Simulation summary

1. bismuth gold oxide (BiAuO2) (R-3m, No. 166): r²SCAN total magnetic moment 0.00 μB/formula unit
2. scandium titanium nitride (ScTi3N4) (C2/m, No. 12): r²SCAN net moment per formula unit 0.00 μB
3. Ag2O7P2 (C2/m, No. 12): r²SCAN magnetic moment 0.00 μB per formula unit
4. AsPSc2 (R-3m, No. 166): DFT-LDA magnetic moment 0.00 μB/formula unit
5. barium strontium fluoride (BaSr2F6) (Immm, No. 71): PBE0 net magnetic moment 0.00 μB per formula unit
6. BaPd2Ga (Pmmn): r2SCAN+rVV10 total spin moment per formula unit 0.00 μB
7. CuGa3P2S2 (Pmc21, No. 26): HSE total spin moment 0.00 μB/formula unit
8. Eu2Zn4Si3Ge (Amm2): GGA-PBEsol (remark: another spin order may be lower) total spin moment 13.81 μB per formula unit
9. Ta2Au2Ge (P4/m): r²SCAN net magnetic moment 0.00 μB per formula unit
10. calcium aluminum carbide (CaAl2C2) (Pnma, No. 62): r²SCAN magnetic moment per formula unit 0.00 μB
11. Sc-Ti-In compound Sc4TiIn5 (P4/mmm, No. 123): HISS (remark: other calculations of this phase find no net moment) net magnetic moment 3.48 μB per formula unit
12. BaPdTl (C2/m): r²SCAN magnetic moment 0.00 μB per formula unit
13. Cu2GeHgSTe3 (Cm, No. 8): HSE total spin moment per formula unit 0.00 μB
14. lithium titanium osmium silicide (LiTi2Os3Si3) (Amm2, No. 38): GGA-PBEsol total magnetic moment 0.00 μB/formula unit
15. Zr5RuSb3 (P63/mcm): r²SCAN total spin moment 0.00 μB per formula unit
16. V-Zn compound V3Zn2 (I4/mmm, No. 139): r²SCAN net magnetic moment 0.00 μB per formula unit
17. nickel iron selenide (NiFe2Se4) (C2/m, No. 12): r²SCAN (remark: doubtful; other calculations of this phase find no net moment) magnetic moment 4.86 μB/formula unit
18. niobium palladium arsenide (NbPdAs8) (P-31c, No. 163): r2SCAN+rVV10 magnetic moment 0.68 μB per formula unit
19. tantalum tungsten antimonide (Ta2WSb) (P4/nmm, No. 129): r²SCAN magnetic moment 0.00 μB/formula unit
20. CaFe2S4 (Pmna): r²SCAN net magnetic moment per formula unit 0.00 μB
21. Pr5Th3S6 (R-3m): r2SCAN+rVV10 (remark: 4f moments left out) magnetic moment per formula unit 2.13 μB
22. zinc beryllium telluride (ZnBeTe2) (P-4m2, No. 115): HSEsol magnetic moment 0.00 μB per formula unit
23. lanthanum indium antimonide (LaInSb2) (P4/nmm, No. 129): r²SCAN net magnetic moment per formula unit 0.00 μB
24. ScSbO3 (R3m): HSE magnetic moment 0.00 μB/formula unit
25. Hg2MnN4P (Fmm2, No. 42): DFT-LDA magnetic moment 0.00 μB/formula unit
26. potassium thorium niobium oxide (KTh2Nb3O12) (C2/c, No. 15): r²SCAN net moment per formula unit 0.00 μB
27. gallium aluminum selenide (Ga3AlSe6) (C2/m, No. 12): r2SCAN+rVV10 net moment per formula unit 0.00 μB
28. cadmium phosphide (Cd7P10) (Fdd2, No. 43): r²SCAN magnetic moment per formula unit 0.00 μB
29. Cr3Si-type Nb3Si: r²SCAN magnetic moment 0.00 μB/formula unit
30. CaGa2GeN4 (I-42m, No. 121): HSE magnetic moment 0.00 μB/formula unit
31. As2NSr4 (I4/mmm, No. 139): r2SCAN+rVV10 magnetic moment 0.57 μB/formula unit
32. scandium iridium sulfide (ScIrS3) (P21/m, No. 11): r2SCAN+rVV10 net magnetic moment per formula unit 0.00 μB